Simulation summary

Formula; Space group; Case; Theory; Remark; Result
RbSbO2; C2/c; holes; HSE06 with spin–orbit coupling; -; "absolute Seebeck coefficient S(T = 300 K) at doping level N = 1e+18 cm⁻³ 731 μV K⁻¹; absolute Seebeck coefficient S(T = 300 K) at doping level N = 1e+19 cm⁻³ 533 μV K⁻¹; absolute Seebeck coefficient S(T = 300 K) at doping level N = 1e+20 cm⁻³ 335 μV K⁻¹; absolute Seebeck coefficient S(T = 300 K) at doping level N = 1e+21 cm⁻³ 142 μV K⁻¹"
monoclinic KCu3Te2; C2/m, monoclinic; conduction electrons; r²SCAN with spin–orbit coupling; The undoped crystal's own electrons and holes change the coefficient by 10 μV/K or more up to 10¹⁸ per cm³ at 900 K, and the second set's often at heavier doping and lower temperature too. Those values hang on the gap, and on giving electrons and holes the same relaxation time. r2SCAN usually makes a gap too narrow. HSE06 gives these bands a gap of 1.28 eV; "absolute Seebeck coefficient S(T = 300 K) at doping level N = 1e+18 cm⁻³ -280 μV K⁻¹; absolute Seebeck coefficient S(T = 300 K) at doping level N = 1e+19 cm⁻³ -126 μV K⁻¹; absolute Seebeck coefficient S(T = 300 K) at doping level N = 1e+20 cm⁻³ -106 μV K⁻¹; absolute Seebeck coefficient S(T = 300 K) at doping level N = 1e+21 cm⁻³ -31 μV K⁻¹"
orthorhombic La2ZnSnS5; Cmc21, orthorhombic; conduction electrons; r²SCAN with spin–orbit coupling; The undoped crystal's own electrons and holes change the coefficient by 10 μV/K or more up to 10¹⁹ per cm³ at 900 K, and the second set's often at heavier doping and lower temperature too. Those values hang on the gap, and on giving electrons and holes the same relaxation time. r2SCAN usually makes a gap too narrow. HSE06 gives these bands a gap of 1.09 eV; "absolute Seebeck coefficient S(T = 300 K) at doping level N = 1e+18 cm⁻³ -516 μV K⁻¹; absolute Seebeck coefficient S(T = 300 K) at doping level N = 1e+19 cm⁻³ -319 μV K⁻¹; absolute Seebeck coefficient S(T = 300 K) at doping level N = 1e+20 cm⁻³ -138 μV K⁻¹; absolute Seebeck coefficient S(T = 300 K) at doping level N = 1e+21 cm⁻³ -24 μV K⁻¹"
tetragonal LaSF; P4/nmm, tetragonal; conduction electrons; HSE06 with spin–orbit coupling; -; "absolute Seebeck coefficient S(T = 300 K) at doping level N = 1e+18 cm⁻³ -395 μV K⁻¹; absolute Seebeck coefficient S(T = 300 K) at doping level N = 1e+19 cm⁻³ -205 μV K⁻¹; absolute Seebeck coefficient S(T = 300 K) at doping level N = 1e+20 cm⁻³ -64 μV K⁻¹"
tetragonal Rb4OBr2; I4/mmm, tetragonal; conduction electrons; r²SCAN with spin–orbit coupling; The undoped crystal's own electrons and holes change the coefficient by 10 μV/K or more up to 10¹⁸ per cm³ at 900 K, and the second set's often at heavier doping and lower temperature too. Those values hang on the gap, and on giving electrons and holes the same relaxation time. r2SCAN usually makes a gap too narrow. HSE06 gives these bands a gap of 1.70 eV; "absolute Seebeck coefficient S(T = 300 K) at doping level N = 1e+18 cm⁻³ -378 μV K⁻¹; absolute Seebeck coefficient S(T = 300 K) at doping level N = 1e+19 cm⁻³ -190 μV K⁻¹; absolute Seebeck coefficient S(T = 300 K) at doping level N = 1e+20 cm⁻³ -58 μV K⁻¹"
orthorhombic Ca3PbH2; Cmcm, orthorhombic; conduction electrons; HSE06 with spin–orbit coupling; -; "absolute Seebeck coefficient S(T = 300 K) at doping level N = 1e+18 cm⁻³ -360 μV K⁻¹; absolute Seebeck coefficient S(T = 300 K) at doping level N = 1e+19 cm⁻³ -175 μV K⁻¹; absolute Seebeck coefficient S(T = 300 K) at doping level N = 1e+20 cm⁻³ -51 μV K⁻¹"
La2MgO4; Cmce; electrons; r²SCAN with spin–orbit coupling; -; "absolute Seebeck coefficient S(T = 300 K) at doping level N = 1e+18 cm⁻³ -507 μV K⁻¹; absolute Seebeck coefficient S(T = 300 K) at doping level N = 1e+19 cm⁻³ -310 μV K⁻¹; absolute Seebeck coefficient S(T = 300 K) at doping level N = 1e+20 cm⁻³ -131 μV K⁻¹; absolute Seebeck coefficient S(T = 300 K) at doping level N = 1e+21 cm⁻³ -30 μV K⁻¹"
tetragonal La2Hf2O5S2; I4/mmm, tetragonal; conduction electrons; HSE06 with spin–orbit coupling; -; "absolute Seebeck coefficient S(T = 300 K) at doping level N = 1e+18 cm⁻³ -474 μV K⁻¹; absolute Seebeck coefficient S(T = 300 K) at doping level N = 1e+19 cm⁻³ -276 μV K⁻¹; absolute Seebeck coefficient S(T = 300 K) at doping level N = 1e+20 cm⁻³ -89 μV K⁻¹"
alpha-Si3N4; P31c; holes; HSE06 with spin–orbit coupling; -; "absolute Seebeck coefficient S(T = 300 K) at doping level N = 1e+18 cm⁻³ 665 μV K⁻¹; absolute Seebeck coefficient S(T = 300 K) at doping level N = 1e+19 cm⁻³ 467 μV K⁻¹; absolute Seebeck coefficient S(T = 300 K) at doping level N = 1e+20 cm⁻³ 267 μV K⁻¹; absolute Seebeck coefficient S(T = 300 K) at doping level N = 1e+21 cm⁻³ 61 μV K⁻¹"
monoclinic Cu2CdSnTeSe3; Cm, monoclinic; conduction electrons; r²SCAN with spin–orbit coupling; The undoped crystal's own electrons and holes change the coefficient by 10 μV/K or more up to 10¹⁸ per cm³ at 300 K, up to 10¹⁹ at 600 K and up to 10¹⁹ at 900 K, and the second set's often at heavier doping and lower temperature too. Those values hang on the gap, and on giving electrons and holes the same relaxation time. r2SCAN usually makes a gap too narrow. HSE06 gives these bands a gap of 0.53 eV; "absolute Seebeck coefficient S(T = 300 K) at doping level N = 1e+18 cm⁻³ -90 μV K⁻¹; absolute Seebeck coefficient S(T = 300 K) at doping level N = 1e+19 cm⁻³ -75 μV K⁻¹; absolute Seebeck coefficient S(T = 300 K) at doping level N = 1e+20 cm⁻³ -44 μV K⁻¹"
α-UO2(OH)2; -; holes in the valence band; HSE06 with spin–orbit coupling; -; "absolute Seebeck coefficient S(T = 300 K) at doping level N = 1e+18 cm⁻³ 565 μV K⁻¹; absolute Seebeck coefficient S(T = 300 K) at doping level N = 1e+19 cm⁻³ 368 μV K⁻¹; absolute Seebeck coefficient S(T = 300 K) at doping level N = 1e+20 cm⁻³ 183 μV K⁻¹; absolute Seebeck coefficient S(T = 300 K) at doping level N = 1e+21 cm⁻³ 71 μV K⁻¹"
MgGaAlS4; I-4; electrons; HSE06 with spin–orbit coupling; -; "absolute Seebeck coefficient S(T = 300 K) at doping level N = 1e+18 cm⁻³ -344 μV K⁻¹; absolute Seebeck coefficient S(T = 300 K) at doping level N = 1e+19 cm⁻³ -161 μV K⁻¹; absolute Seebeck coefficient S(T = 300 K) at doping level N = 1e+20 cm⁻³ -49 μV K⁻¹; absolute Seebeck coefficient S(T = 300 K) at doping level N = 1e+21 cm⁻³ -50 μV K⁻¹"
spinel ZnIn2O4; Fd-3m, cubic; holes in the valence band; HSE06 with spin–orbit coupling; -; "absolute Seebeck coefficient S(T = 300 K) at doping level N = 1e+18 cm⁻³ 860 μV K⁻¹; absolute Seebeck coefficient S(T = 300 K) at doping level N = 1e+19 cm⁻³ 662 μV K⁻¹; absolute Seebeck coefficient S(T = 300 K) at doping level N = 1e+20 cm⁻³ 463 μV K⁻¹; absolute Seebeck coefficient S(T = 300 K) at doping level N = 1e+21 cm⁻³ 263 μV K⁻¹"
4H-SnS2; -; holes in the valence band; r²SCAN with spin–orbit coupling; -; "absolute Seebeck coefficient S(T = 300 K) at doping level N = 1e+18 cm⁻³ 700 μV K⁻¹; absolute Seebeck coefficient S(T = 300 K) at doping level N = 1e+19 cm⁻³ 502 μV K⁻¹; absolute Seebeck coefficient S(T = 300 K) at doping level N = 1e+20 cm⁻³ 304 μV K⁻¹; absolute Seebeck coefficient S(T = 300 K) at doping level N = 1e+21 cm⁻³ 120 μV K⁻¹"
rhombohedral Sr3YRhO6; R-3c, rhombohedral; holes in the valence band; r²SCAN with spin–orbit coupling; The holes are so heavy that they may hop rather than move in bands, which the calculation assumes; "absolute Seebeck coefficient S(T = 300 K) at doping level N = 1e+18 cm⁻³ 768 μV K⁻¹; absolute Seebeck coefficient S(T = 300 K) at doping level N = 1e+19 cm⁻³ 570 μV K⁻¹; absolute Seebeck coefficient S(T = 300 K) at doping level N = 1e+20 cm⁻³ 372 μV K⁻¹; absolute Seebeck coefficient S(T = 300 K) at doping level N = 1e+21 cm⁻³ 176 μV K⁻¹"
cubic Ca6Si2NF; Fm-3m, cubic; holes in the valence band; HSE06 with spin–orbit coupling; -; "absolute Seebeck coefficient S(T = 300 K) at doping level N = 1e+18 cm⁻³ 427 μV K⁻¹; absolute Seebeck coefficient S(T = 300 K) at doping level N = 1e+19 cm⁻³ 237 μV K⁻¹; absolute Seebeck coefficient S(T = 300 K) at doping level N = 1e+20 cm⁻³ 87 μV K⁻¹; absolute Seebeck coefficient S(T = 300 K) at doping level N = 1e+21 cm⁻³ 24 μV K⁻¹"
orthorhombic CuGaSeS; I212121, orthorhombic; conduction electrons; HSE06 with spin–orbit coupling; -; "absolute Seebeck coefficient S(T = 300 K) at doping level N = 1e+18 cm⁻³ -258 μV K⁻¹; absolute Seebeck coefficient S(T = 300 K) at doping level N = 1e+19 cm⁻³ -98 μV K⁻¹; absolute Seebeck coefficient S(T = 300 K) at doping level N = 1e+20 cm⁻³ -26 μV K⁻¹"
orthorhombic BiIn2S4; Imma, orthorhombic; conduction electrons; HSE06 with spin–orbit coupling; -; "absolute Seebeck coefficient S(T = 300 K) at doping level N = 1e+18 cm⁻³ -5 μV K⁻¹; absolute Seebeck coefficient S(T = 300 K) at doping level N = 1e+19 cm⁻³ -5 μV K⁻¹; absolute Seebeck coefficient S(T = 300 K) at doping level N = 1e+20 cm⁻³ -5 μV K⁻¹; absolute Seebeck coefficient S(T = 300 K) at doping level N = 1e+21 cm⁻³ -3 μV K⁻¹"
rhombohedral LiNbO2; R3m, rhombohedral; conduction electrons; HSE06 with spin–orbit coupling; -; "absolute Seebeck coefficient S(T = 300 K) at doping level N = 1e+18 cm⁻³ -728 μV K⁻¹; absolute Seebeck coefficient S(T = 300 K) at doping level N = 1e+19 cm⁻³ -531 μV K⁻¹; absolute Seebeck coefficient S(T = 300 K) at doping level N = 1e+20 cm⁻³ -335 μV K⁻¹; absolute Seebeck coefficient S(T = 300 K) at doping level N = 1e+21 cm⁻³ -154 μV K⁻¹"
monoclinic CaMgSi2O6; C2/c, monoclinic; holes in the valence band; r²SCAN with spin–orbit coupling; The holes are so heavy that they may hop rather than move in bands, which the calculation assumes; "absolute Seebeck coefficient S(T = 300 K) at doping level N = 1e+18 cm⁻³ 768 μV K⁻¹; absolute Seebeck coefficient S(T = 300 K) at doping level N = 1e+19 cm⁻³ 570 μV K⁻¹; absolute Seebeck coefficient S(T = 300 K) at doping level N = 1e+20 cm⁻³ 372 μV K⁻¹; absolute Seebeck coefficient S(T = 300 K) at doping level N = 1e+21 cm⁻³ 182 μV K⁻¹"
monoclinic Sr3Si2As4; C2/c, monoclinic; conduction electrons; r²SCAN with spin–orbit coupling; -; "absolute Seebeck coefficient S(T = 300 K) at doping level N = 1e+18 cm⁻³ -440 μV K⁻¹; absolute Seebeck coefficient S(T = 300 K) at doping level N = 1e+19 cm⁻³ -247 μV K⁻¹; absolute Seebeck coefficient S(T = 300 K) at doping level N = 1e+20 cm⁻³ -101 μV K⁻¹; absolute Seebeck coefficient S(T = 300 K) at doping level N = 1e+21 cm⁻³ -34 μV K⁻¹"
TeO3; Pnna; electrons; r²SCAN with spin–orbit coupling; -; "absolute Seebeck coefficient S(T = 300 K) at doping level N = 1e+18 cm⁻³ -389 μV K⁻¹; absolute Seebeck coefficient S(T = 300 K) at doping level N = 1e+19 cm⁻³ -200 μV K⁻¹; absolute Seebeck coefficient S(T = 300 K) at doping level N = 1e+20 cm⁻³ -63 μV K⁻¹"
monoclinic Ba2SnOF6; Cc, monoclinic; conduction electrons; r²SCAN with spin–orbit coupling; -; "absolute Seebeck coefficient S(T = 300 K) at doping level N = 1e+18 cm⁻³ -447 μV K⁻¹; absolute Seebeck coefficient S(T = 300 K) at doping level N = 1e+19 cm⁻³ -254 μV K⁻¹; absolute Seebeck coefficient S(T = 300 K) at doping level N = 1e+20 cm⁻³ -93 μV K⁻¹; absolute Seebeck coefficient S(T = 300 K) at doping level N = 1e+21 cm⁻³ -25 μV K⁻¹"
SiO2; P6222; holes; HSE06 with spin–orbit coupling; -; "absolute Seebeck coefficient S(T = 300 K) at doping level N = 1e+18 cm⁻³ 782 μV K⁻¹; absolute Seebeck coefficient S(T = 300 K) at doping level N = 1e+19 cm⁻³ 583 μV K⁻¹; absolute Seebeck coefficient S(T = 300 K) at doping level N = 1e+20 cm⁻³ 387 μV K⁻¹; absolute Seebeck coefficient S(T = 300 K) at doping level N = 1e+21 cm⁻³ 200 μV K⁻¹"
triclinic LaCuW2O8; P-1, triclinic; holes in the valence band; HSE06 with spin–orbit coupling; -; "absolute Seebeck coefficient S(T = 300 K) at doping level N = 1e+18 cm⁻³ 688 μV K⁻¹; absolute Seebeck coefficient S(T = 300 K) at doping level N = 1e+19 cm⁻³ 490 μV K⁻¹; absolute Seebeck coefficient S(T = 300 K) at doping level N = 1e+20 cm⁻³ 292 μV K⁻¹; absolute Seebeck coefficient S(T = 300 K) at doping level N = 1e+21 cm⁻³ 102 μV K⁻¹"
monoclinic Ca2Ti2SnO8; C2/m, monoclinic; holes in the valence band; HSE06 with spin–orbit coupling; -; "absolute Seebeck coefficient S(T = 300 K) at doping level N = 1e+18 cm⁻³ 746 μV K⁻¹; absolute Seebeck coefficient S(T = 300 K) at doping level N = 1e+19 cm⁻³ 548 μV K⁻¹; absolute Seebeck coefficient S(T = 300 K) at doping level N = 1e+20 cm⁻³ 350 μV K⁻¹; absolute Seebeck coefficient S(T = 300 K) at doping level N = 1e+21 cm⁻³ 162 μV K⁻¹"
monoclinic FeSbSe; P21/c, monoclinic; holes in the valence band; r²SCAN with spin–orbit coupling; The undoped crystal's own electrons and holes change the coefficient by 10 μV/K or more up to 10¹⁹ per cm³ at 600 K and up to 10²⁰ at 900 K, and the second set's often at heavier doping and lower temperature too. Those values, of which some even have their sign reversed, hang on the gap, and on giving electrons and holes the same relaxation time. r2SCAN usually makes a gap too narrow; "absolute Seebeck coefficient S(T = 300 K) at doping level N = 1e+18 cm⁻³ 664 μV K⁻¹; absolute Seebeck coefficient S(T = 300 K) at doping level N = 1e+19 cm⁻³ 467 μV K⁻¹; absolute Seebeck coefficient S(T = 300 K) at doping level N = 1e+20 cm⁻³ 283 μV K⁻¹; absolute Seebeck coefficient S(T = 300 K) at doping level N = 1e+21 cm⁻³ 137 μV K⁻¹"
hexagonal CaCuBi; P63/mmc, hexagonal; holes in the valence band; r²SCAN with spin–orbit coupling; The undoped crystal's own electrons and holes change the coefficient by 10 μV/K or more up to 10²⁰ per cm³ at 300 K, up to 10²⁰ at 600 K and up to 10²⁰ at 900 K, and the second set's often at heavier doping and lower temperature too. Those values, of which some even have their sign reversed, hang on the overlap, and on giving electrons and holes the same relaxation time. r2SCAN can close a real gap; "absolute Seebeck coefficient S(T = 300 K) at doping level N = 1e+18 cm⁻³ -39 μV K⁻¹; absolute Seebeck coefficient S(T = 300 K) at doping level N = 1e+19 cm⁻³ -38 μV K⁻¹; absolute Seebeck coefficient S(T = 300 K) at doping level N = 1e+20 cm⁻³ -9 μV K⁻¹"
rhombohedral CdZnTe2; R3m, rhombohedral; conduction electrons; HSE06 with spin–orbit coupling; -; "absolute Seebeck coefficient S(T = 300 K) at doping level N = 1e+18 cm⁻³ -218 μV K⁻¹; absolute Seebeck coefficient S(T = 300 K) at doping level N = 1e+19 cm⁻³ -74 μV K⁻¹; absolute Seebeck coefficient S(T = 300 K) at doping level N = 1e+20 cm⁻³ -22 μV K⁻¹"
Bi7O5F11; C2; holes; HSE06 with spin–orbit coupling; The holes are so heavy that they may hop rather than move in bands, which the calculation assumes; "absolute Seebeck coefficient S(T = 300 K) at doping level N = 1e+18 cm⁻³ 760 μV K⁻¹; absolute Seebeck coefficient S(T = 300 K) at doping level N = 1e+19 cm⁻³ 562 μV K⁻¹; absolute Seebeck coefficient S(T = 300 K) at doping level N = 1e+20 cm⁻³ 363 μV K⁻¹; absolute Seebeck coefficient S(T = 300 K) at doping level N = 1e+21 cm⁻³ 157 μV K⁻¹"
Cd4Te3Se; Pmm2; holes; r²SCAN with spin–orbit coupling; The undoped crystal's own electrons and holes change the coefficient by 10 μV/K or more up to 10¹⁸ per cm³ at 900 K, and the second set's often at heavier doping and lower temperature too. Those values hang on the gap, and on giving electrons and holes the same relaxation time. r2SCAN usually makes a gap too narrow. HSE06 gives these bands a gap of 1.16 eV; "absolute Seebeck coefficient S(T = 300 K) at doping level N = 1e+18 cm⁻³ 437 μV K⁻¹; absolute Seebeck coefficient S(T = 300 K) at doping level N = 1e+19 cm⁻³ 254 μV K⁻¹; absolute Seebeck coefficient S(T = 300 K) at doping level N = 1e+20 cm⁻³ 118 μV K⁻¹; absolute Seebeck coefficient S(T = 300 K) at doping level N = 1e+21 cm⁻³ 29 μV K⁻¹"
monoclinic YSbF8; P21/m, monoclinic; holes in the valence band; r²SCAN with spin–orbit coupling; The holes are so heavy that they may hop rather than move in bands, which the calculation assumes; "absolute Seebeck coefficient S(T = 300 K) at doping level N = 1e+18 cm⁻³ 792 μV K⁻¹; absolute Seebeck coefficient S(T = 300 K) at doping level N = 1e+19 cm⁻³ 594 μV K⁻¹; absolute Seebeck coefficient S(T = 300 K) at doping level N = 1e+20 cm⁻³ 395 μV K⁻¹; absolute Seebeck coefficient S(T = 300 K) at doping level N = 1e+21 cm⁻³ 197 μV K⁻¹"